{"compound": "pyroxene CaGe2NiO6", "method": "r2SCAN+U", "rms displacement at 298 K (Ge, a) [Å]": 0.062, "rms displacement at 298 K (Ge, b) [Å]": 0.069, "rms displacement at 298 K (Ge, c) [Å]": 0.067, "rms displacement at 298 K (O, a) [Å]": 0.082, "rms displacement at 298 K (O, b) [Å]": 0.088, "rms displacement at 298 K (O, c) [Å]": 0.083}
{"compound": "Ag4Br2Cl2F", "space_group": "C2/m", "method": "r2SCAN+rVV10", "resistivity times mean free path along worst axis [×10⁻¹⁶ Ω m²]": 88.3, "spin polarisation of current [%]": -79}
{"compound": "Bi3Rh9Si2Y3", "space_group": "P-62m", "method": "r2SCAN meta-GGA", "permittivity at 633 nm (ε1)": -0.61, "permittivity at 633 nm (ε2)": 21}
{"compound": "Nd2O3", "space_group": "Ia-3", "method": "r2SCAN meta-GGA", "strongest Raman line [cm-1]": 361, "mean electronic permittivity": 3.98}
{"compound": "AuSeO4", "space_group": "P-1", "method": "r2SCAN+rVV10", "field gradient Vzz (Se) [×10²¹ V/m²]": -9.19, "field gradient's asymmetry (Se)": 0.40}
{"compound": "Ba2H3NO6", "space_group": "P-62m", "system": "electrons", "method": "r2SCAN + spin-orbit coupling", "remark": "The electrons are so heavy that they may hop rather than move in bands, which the calculation assumes", "highest power factor over relaxation time (300 K) [×10¹⁰ W/(m K² s)]": 5.8, "highest power factor over relaxation time (600 K) [×10¹⁰ W/(m K² s)]": 8.9, "highest power factor over relaxation time (900 K) [×10¹⁰ W/(m K² s)]": 9.3}
{"compound": "AuGe2Sr", "space_group": "Cmcm", "method": "r2SCAN meta-GGA", "bulk modulus [GPa]": 66}
{"compound": "PS2Se2Y", "space_group": "P-1", "system": "absolute temperature 300 K", "method": "r2SCAN+rVV10", "lattice thermal conductivity within one 100 nm grain (a) [W/(m K)]": 2.0, "lattice thermal conductivity within one 100 nm grain (b) [W/(m K)]": 1.7, "lattice thermal conductivity within one 100 nm grain (c) [W/(m K)]": 0.49}
{"compound": "TaNi2Pt6", "space_group": "C2/m", "method": "r2SCAN meta-GGA", "sizes of spin moments (with spin-orbit coupling, Ni) [μB]": 0.00}
{"compound": "Ir2TiAl", "space_group": "I4/mmm", "method": "r2SCAN meta-GGA", "remark": "the magnetic order is undecided", "largest atomic moment [μB]": 0.31, "magnetisation [T]": 0.16, "size of the spin polarisation at Fermi level [%]": 0.00, "lead of parallel spins over the best other order [meV per magnetic atom]": 4}
{"compound": "La3Ga4Ge2", "space_group": "C2/m", "method": "r2SCAN meta-GGA", "electrons per atom (filled shells, Ga 4p)": 2.1, "band centre from the Fermi level (filled shells, Ga 4p) [eV]": -2.82, "electrons per atom (filled shells, Ge 4s)": 1.2, "band centre from the Fermi level (filled shells, Ge 4s) [eV]": -9.02, "electrons per atom (filled shells, Ge 4p)": 2.8, "band centre from the Fermi level (filled shells, Ge 4p) [eV]": -2.96}
{"compound": "F2NaO2P", "space_group": "P-1", "method": "r2SCAN shifted to the HSE06 gap", "onset of direct absorption at 1 per μm [eV]": 7.82, "calculated onset above band gap [eV]": 0.60, "onset of direct absorption at 10 per μm [eV]": 9.27, "direct absorption at 589 nm [per μm]": 0.00, "efficiency of an ideal solar cell 0.5 μm thick by direct absorption [%]": 0.0}